First-principles data

According to PBEsol, NbCo2Ge (space group Fm-3m) has a conventional cell volume of 202.7 Å³ and a number of atoms in the cell of 16.

At the r²SCAN+rVV10 level, AuClF (space group P-1) shows a conventional cell volume (Z = 4) of 234.4 Å³.

At the r2SCAN level, InNb(PO4)2 (space group C2/m) shows a conventional cell volume (24 atoms) of 377.3 Å³.

At the r2SCAN level, YCu2Al3 (space group P6/mmm) shows a conventional cell volume of 98.37 Å³ and a number of atoms in the cell of 6.

According to PBEsol, LaNi2Si (space group R-3m) has a conventional cell volume (hexagonal axes, Z = 3) of 203.1 Å³ and a volume per atom of 16.92 Å³.

At the PBE level, yuanjiangite (SnAu) shows a conventional cell volume of 95.22 Å³ and a number of formula units Z of 2.

According to r²SCAN+D4, Mg2Zn3S4Te (space group R3m) has a conventional cell volume (hexagonal axes) of 670.1 Å³ and a number of formula units Z of 3.

According to rev-vdW-DF2, PdCuAuIn (space group Pmmm) has a conventional cell volume (Z = 1) of 64.64 Å³.